With HSE06+SOC, we obtain for electrons in SrZnSbF (P4/nmm) a peak thermoelectric power factor per relaxation time at 300 K of 5.3 ×10¹⁰ W/(m K² s), a peak thermoelectric power factor per relaxation time at 600 K of 11 ×10¹⁰ W/(m K² s) and a peak thermoelectric power factor per relaxation time at 900 K of 15 ×10¹⁰ W/(m K² s).

With HSE06+SOC, we obtain for electrons in Sc2P3N7 (P-421m) a peak thermoelectric power factor per relaxation time at 300 K of 4.1 ×10¹⁰ W/(m K² s), a peak thermoelectric power factor per relaxation time at 600 K of 10 ×10¹⁰ W/(m K² s) and a peak thermoelectric power factor per relaxation time at 900 K of 15 ×10¹⁰ W/(m K² s).

With r²SCAN+SOC, we obtain for electrons in ScAuSi (P6̄m2) (remark: The undoped crystal's own electrons and holes change the coefficient by 10 μV/K or more up to 10²¹ per cm³ at 300 K, up to 10²¹ at 600 K and up to 10²¹ at 900 K, and the second set's often at heavier doping and lower temperature too. Those values, of which some even have their sign reversed, hang on the overlap, and on giving electrons and holes the same relaxation time. r2SCAN can close a real gap. HSE06 gives these bands no gap) a peak thermoelectric power factor per relaxation time at 300 K of 3.9 ×10¹⁰ W/(m K² s), a peak thermoelectric power factor per relaxation time at 600 K of 4.1 ×10¹⁰ W/(m K² s) and a peak thermoelectric power factor per relaxation time at 900 K of 1.6 ×10¹⁰ W/(m K² s).

Calculations on holes in Tl₂SiS₃ (P1̄) with HSE06+SOC yield a peak thermoelectric power factor per relaxation time at 300 K of 14 ×10¹⁰ W/(m K² s), a peak thermoelectric power factor per relaxation time at 600 K of 31 ×10¹⁰ W/(m K² s) and a peak thermoelectric power factor per relaxation time at 900 K of 46 ×10¹⁰ W/(m K² s).

Calculations on electrons in Ba₃AlP₃ (Cmce) with r²SCAN+SOC (remark: The undoped crystal's own electrons and holes change the coefficient by 10 μV/K or more up to 10¹⁸ per cm³ at 900 K, and the second set's often at heavier doping and lower temperature too. Those values hang on the gap, and on giving electrons and holes the same relaxation time. r2SCAN usually makes a gap too narrow. HSE06 gives these bands a gap of 1.31 eV) yield a peak thermoelectric power factor per relaxation time at 300 K of 3.8 ×10¹⁰ W/(m K² s), a peak thermoelectric power factor per relaxation time at 600 K of 9.8 ×10¹⁰ W/(m K² s) and a peak thermoelectric power factor per relaxation time at 900 K of 16 ×10¹⁰ W/(m K² s).

With r²SCAN+SOC, we obtain for electrons in BaSrTi2O6 (P4/mmm) a peak thermoelectric power factor per relaxation time at 300 K of 26 ×10¹⁰ W/(m K² s), a peak thermoelectric power factor per relaxation time at 600 K of 67 ×10¹⁰ W/(m K² s) and a peak thermoelectric power factor per relaxation time at 900 K of 100 ×10¹⁰ W/(m K² s).

Calculations on holes in RbLi2(NH2)3 (Cmcm) with HSE06+SOC yield a peak thermoelectric power factor per relaxation time at 300 K of 11 ×10¹⁰ W/(m K² s), a peak thermoelectric power factor per relaxation time at 600 K of 18 ×10¹⁰ W/(m K² s) and a peak thermoelectric power factor per relaxation time at 900 K of 24 ×10¹⁰ W/(m K² s).

With r²SCAN+SOC, we obtain for holes in 2H-LiNbS2 (P63/mmc) (remark: The undoped crystal's own electrons and holes change the coefficient by 10 μV/K or more up to 10¹⁸ per cm³ at 900 K, and the second set's often at heavier doping and lower temperature too. Those values hang on the gap, and on giving electrons and holes the same relaxation time. r2SCAN usually makes a gap too narrow. HSE06 gives these bands a gap of 1.14 eV) a peak thermoelectric power factor per relaxation time at 300 K of 4.0 ×10¹⁰ W/(m K² s), a peak thermoelectric power factor per relaxation time at 600 K of 14 ×10¹⁰ W/(m K² s) and a peak thermoelectric power factor per relaxation time at 900 K of 29 ×10¹⁰ W/(m K² s).